Calculated properties

| crystal | space group | theory | result |
|---|---|---|---|
| C16H39NaO6Si3 | R3, rhombohedral | r2SCAN+rVV10 | average Bader volume per Na atom 8.4 Å^3; average Bader volume per H atom 7.1 Å^3; average Bader volume per Si atom 4.1 Å^3; average Bader volume per C atom 10.8 Å^3; average Bader volume per O atom 14.4 Å^3 |
| Lu2Mn2O7 | Fd-3m | r2SCAN+U | average Bader volume per Lu atom 11.4 Å^3; average Bader volume per Mn atom 6.8 Å^3; average Bader volume per O atom 11.7 Å^3 |
| Li2AgBi intermetallic | F-43m, cubic | r2SCAN | average Bader volume per Li atom 4.1 Å^3; average Bader volume per Ag atom 27.6 Å^3; average Bader volume per Bi atom 42.5 Å^3 |
| Hf2ZrCo | P4/mmm | r2SCAN | average Bader volume per Hf atom 19.0 Å^3; average Bader volume per Zr atom 20.1 Å^3; average Bader volume per Co atom 18.7 Å^3 |
| KGdS2O8 | P-1, triclinic | r2SCAN | average Bader volume per K atom 19.6 Å^3; average Bader volume per Gd atom 14.2 Å^3; average Bader volume per S atom 3.4 Å^3; average Bader volume per O atom 15.2 Å^3 |
| Sc2Ta4C3P3 | C2/c | r2SCAN | average Bader volume per Sc atom 9.2 Å^3; average Bader volume per Ta atom 12.4 Å^3; average Bader volume per C atom 13.2 Å^3; average Bader volume per P atom 19.7 Å^3 |
| Y2Ru2Sn2C (yttrium ruthenium tin carbide) | C2/m, monoclinic | r2SCAN | average Bader volume per Y atom 16.2 Å^3; average Bader volume per Ru atom 20.6 Å^3; average Bader volume per Sn atom 26.8 Å^3; average Bader volume per C atom 13.0 Å^3 |
| double perovskite AgKCs2F6 | - | r2SCAN | average Bader volume per Cs atom 35.0 Å^3; average Bader volume per K atom 17.6 Å^3; average Bader volume per Ag atom 12.2 Å^3; average Bader volume per F atom 15.9 Å^3 |
| LaFe4B (lanthanum iron boride) | P6/mmm, hexagonal | r2SCAN | average Bader volume per La atom 19.7 Å^3; average Bader volume per Fe atom 13.6 Å^3; average Bader volume per B atom 10.2 Å^3 |
| In2ZnTe2S2 | P1, triclinic | r2SCAN+rVV10 | average Bader volume per Zn atom 15.2 Å^3; average Bader volume per In atom 21.4 Å^3; average Bader volume per Te atom 40.2 Å^3; average Bader volume per S atom 30.4 Å^3 |
| RbPuSn2F8 (rubidium plutonium tin fluoride) | P2/m, monoclinic | r2SCAN+rVV10 | average Bader volume per Rb atom 24.2 Å^3; average Bader volume per Pu atom 17.9 Å^3; average Bader volume per Sn atom 21.9 Å^3; average Bader volume per F atom 14.9 Å^3 |
| Mn2AsP | P-6m2, hexagonal | r2SCAN | average Bader volume per Mn atom 10.7 Å^3; average Bader volume per As atom 21.2 Å^3; average Bader volume per P atom 19.9 Å^3 |
| CsBa2SnS4 (cesium barium tin sulfide) | Cmcm, orthorhombic | r2SCAN+rVV10 | average Bader volume per Cs atom 41.0 Å^3; average Bader volume per Ba atom 28.2 Å^3; average Bader volume per Sn atom 21.9 Å^3; average Bader volume per S atom 37.8 Å^3 |
| YSc2N3 (yttrium scandium nitride) | P-3m1, trigonal | r2SCAN | average Bader volume per Y atom 12.3 Å^3; average Bader volume per Sc atom 9.0 Å^3; average Bader volume per N atom 14.8 Å^3 |
| Sr4MgZn2 intermetallic | R-3m, rhombohedral | r2SCAN | average Bader volume per Sr atom 27.0 Å^3; average Bader volume per Mg atom 37.1 Å^3; average Bader volume per Zn atom 52.0 Å^3 |
| Cs2Rb2RuO4 (cesium rubidium ruthenium oxide) | C2/m, monoclinic | r2SCAN | average Bader volume per Cs atom 34.1 Å^3; average Bader volume per Rb atom 26.1 Å^3; average Bader volume per Ru atom 18.7 Å^3; average Bader volume per O atom 16.4 Å^3 |